| Crystal | Symmetry | Functional | 450 nm reflectance [%] | 550 nm reflectance [%] | 633 nm reflectance [%] | 650 nm reflectance [%] |
|---|---|---|---|---|---|---|
| MoPtSi | Pnma | r2SCAN | 49 | 55 | 55 | 55 |
| VFeNiGa | F-43m | r2SCAN | 59 | 56 | 56 | 56 |
| Ti2RhPd | P4/mmm | r2SCAN | 49 | 50 | 55 | 57 |
| Ti9C2O4 | P-3c1 | r2SCAN | 50 | 49 | 51 | 52 |
| Y3Mg3Pd2Ga | P-62m | r2SCAN | 54 | 62 | 59 | 58 |
| MgNiIn2 | Cmcm | r2SCAN | 66 | 57 | 54 | 54 |
| TlAg3MnSe4 | P-43m | r2SCAN+rVV10 | 27 | 14 | 22 | 24 |
| Cr6RuSi | Pm-3 | r2SCAN | 59 | 59 | 61 | 61 |
| Ca3PdPt6B2 | R-3m | r2SCAN | 51 | 55 | 64 | 65 |
| LaZn2 | P6/mmm | r2SCAN | 58 | 63 | 60 | 62 |
| La2Rh3Sb2 | I213 | r2SCAN | 40 | 45 | 48 | 49 |
| Ca2Rh4InSb3 | P-4m2 | r2SCAN | 43 | 53 | 55 | 57 |
| Sr2Pt2Au | Immm | r2SCAN | 38 | 44 | 46 | 47 |
| NaCl-type HoAs | - | r2SCAN | 35 | 35 | 37 | 38 |
| Sr2Ir3AgSb4 | P-4m2 | r2SCAN | 34 | 41 | 49 | 51 |
| MgAlB14 | Imma | r2SCAN | 28 | 22 | 21 | 21 |
| LaIrSi | P63/mmc | r2SCAN | 47 | 45 | 48 | 47 |
| SnBi2Te | P4/nmm | r2SCAN+rVV10 | 78 | 78 | 80 | 80 |
| CuAg12Au3 | P4/mmm | r2SCAN | 65 | 91 | 96 | 96 |
| Zr3SbSe8 | R-3m | r2SCAN+rVV10 | 35 | 35 | 39 | 39 |
| Y4BiPTe2 | P2/m | r2SCAN+rVV10 | 30 | 30 | 28 | 28 |
| Sr2RhInN | P4/mmm | r2SCAN | 50 | 61 | 64 | 66 |
| YZrIr | P-62m | r2SCAN | 44 | 42 | 47 | 49 |
| ThPd2Si2 | I4/mmm | r2SCAN | 44 | 51 | 49 | 49 |
| CoRh2Zn | Fm-3m | r2SCAN | 61 | 63 | 67 | 66 |
| La2PtCu5 | Cmcm | r2SCAN | 48 | 48 | 58 | 59 |
| W2Ir3Ga | P4/mmm | r2SCAN | 58 | 57 | 57 | 56 |
| HfZrAg6 | Pmm2 | r2SCAN | 46 | 54 | 54 | 54 |
| TaV2P | Cmcm | r2SCAN | 52 | 53 | 55 | 55 |
| HfZrPd2Cu2Al2 | P-4m2 | r2SCAN | 39 | 39 | 51 | 53 |
| BaCu4Si2 | Cmmm | r2SCAN | 47 | 50 | 48 | 48 |
| YbMg2Sb2 | P-3m1 | r2SCAN+rVV10 | 41 | 33 | 30 | 31 |